First-principles data

silver cadmium tin telluride (Ag2CdSnTe4) [P-42m] by r2SCAN meta-GGA => crystallographic density D_x 5.85 g cm⁻³, energy relative to the most stable decomposition products 8 meV/atom, E_coh 2.65 eV/atom, DOS at E_F 0.06 per eV per atom
CsNa5Te3 [Cmcm] by r2SCAN+rVV10 => crystallographic density D_x 3.49 g cm⁻³, energy relative to the most stable decomposition products 28 meV/atom, E_coh 2.67 eV/atom
iron triantimonide [Im-3] by r2SCAN meta-GGA => crystallographic density D_x 7.18 g cm⁻³, E_coh 3.03 eV/atom, DOS at E_F 0.16 per eV per atom
Lu2Ir3Al9 [Cmcm] by r2SCAN meta-GGA => crystallographic density D_x 8.56 g cm⁻³, energy relative to the most stable decomposition products -97 meV/atom, E_coh 5.37 eV/atom, DOS at E_F 0.30 per eV per atom
intermetallic VPd9Al2 [P4/mmm] by r2SCAN meta-GGA => crystallographic density D_x 10.2 g cm⁻³
bismuth manganese platinum oxide (BiMnPtO5) [Pbam] by r2SCAN meta-GGA => crystallographic density D_x 9.12 g cm⁻³, energy relative to the most stable decomposition products 44 meV/atom, E_coh 4.51 eV/atom
intermetallic Zr2NiAl3 [R-3m] by r2SCAN meta-GGA => crystallographic density D_x 5.38 g cm⁻³, energy relative to the most stable decomposition products 6 meV/atom, E_coh 5.10 eV/atom, DOS at E_F 0.27 per eV per atom
AlCs2F5HO [P2_1/c] by r2SCAN+rVV10 => crystallographic density D_x 4.06 g cm⁻³, energy relative to the most stable decomposition products 53 meV/atom, E_coh 4.45 eV/atom
zirconium chromium arsenide (ZrCrAs2) [P-3m1] by r2SCAN meta-GGA => crystallographic density D_x 6.48 g cm⁻³, energy relative to the most stable decomposition products 15 meV/atom, E_coh 4.57 eV/atom, DOS at E_F 0.38 per eV per atom
tantalum vanadium carbide (TaV2C3) [P-6m2] by DFT (PBEsol) => crystallographic density D_x 8.947 g cm⁻³, average nearest-neighbor distance 2.139 Å, a-axis length 2.900 Å, length of lattice vector c 16.25 Å, mean distance between the vanadium site and the 6 closest atoms 2.119 Å
intermetallic Cs3AuSn4 [P-4m2] by r2SCAN meta-GGA => crystallographic density D_x 4.96 g cm⁻³, energy relative to the most stable decomposition products 44 meV/atom, E_coh 2.67 eV/atom
intermetallic CoPdNi4 [F-43m] by DFT (PBEsol) => crystallographic density D_x 9.673 g cm⁻³, average nearest-neighbor distance 2.428 Å, a-axis length 6.501 Å, mean distance between the cobalt site and the 16 closest atoms 2.725 Å
Gd2InO7Sb [Imma] by r2SCAN meta-GGA => crystallographic density D_x 7.60 g cm⁻³, energy relative to the most stable decomposition products -17 meV/atom, E_coh 5.71 eV/atom
copper gallium sulfide (Cu2GaS3) [Cc] by r2SCAN meta-GGA => crystallographic density D_x 4.46 g cm⁻³, energy relative to the most stable decomposition products -4 meV/atom, E_coh 3.83 eV/atom, DOS at E_F 0.50 per eV per atom
scandium vanadium nitride (ScV2N2) [Immm] by r2SCAN meta-GGA => crystallographic density D_x 5.102 g cm⁻³, average nearest-neighbor distance 2.014 Å, a-axis length 3.011 Å, cell length b 3.886 Å, length of lattice vector c 9.729 Å, mean distance between the vanadium site and the 4 closest atoms 1.995 Å
intermetallic BaPtAl6 [P4/mmm] by r2SCAN meta-GGA => crystallographic density D_x 4.954 g cm⁻³, average nearest-neighbor distance 2.711 Å, a-axis length 4.411 Å, length of lattice vector c 8.514 Å, mean distance between the platinum site and the 8 closest atoms 2.594 Å
lithium magnesium nitride [Pnma] by r2SCAN meta-GGA => crystallographic density D_x 2.43 g cm⁻³, energy relative to the most stable decomposition products -63 meV/atom, E_coh 3.47 eV/atom [lab value: LiMgN (antifluorite type): density = 2.41 g/cm³]
La3BiO7 [Cmcm] by r2SCAN+rVV10 => crystallographic density D_x 7.03 g cm⁻³, energy relative to the most stable decomposition products -65 meV/atom, E_coh 6.18 eV/atom
lanthanum gold arsenide (LaAuAs2) [Fmm2] by r2SCAN meta-GGA => crystallographic density D_x 8.90 g cm⁻³, energy relative to the most stable decomposition products 20 meV/atom, E_coh 4.19 eV/atom, DOS at E_F 0.18 per eV per atom
intermetallic Fe12Co3Ni [Pm-3m] by DFT (PBEsol) => crystallographic density D_x 8.540 g cm⁻³, average nearest-neighbor distance 2.421 Å, a-axis length 5.605 Å, average distance from Co to its 8 nearest neighbors 2.423 Å, average distance from Ni to its 8 nearest neighbors 2.439 Å
strontium iron carbide (SrFe4C3) [P4/mmm] by DFT (PBEsol) => crystallographic density D_x 6.55 g cm⁻³, energy relative to the most stable decomposition products 121 meV/atom, DOS at E_F 0.57 per eV per atom
AlGa3N2Sb2 [P3m1] by r2SCAN meta-GGA => crystallographic density D_x 5.713 g cm⁻³, average nearest-neighbor distance 2.246 Å, a-axis length 3.127 Å, length of lattice vector c 17.43 Å, mean distance between the nitrogen site and the 4 closest atoms 1.923 Å
Ti3CuAl2 [P3m1] by DFT (PBEsol) => crystallographic density D_x 4.624 g cm⁻³, average nearest-neighbor distance 2.722 Å, a-axis length 2.871 Å, length of lattice vector c 13.13 Å, mean distance between the titanium site and the 12 closest atoms 2.807 Å
mercury niobium oxide (Hg2Nb2O7) [C2/c] by r2SCAN meta-GGA => crystallographic density D_x 7.73 g cm⁻³, energy relative to the most stable decomposition products 30 meV/atom, E_coh 5.04 eV/atom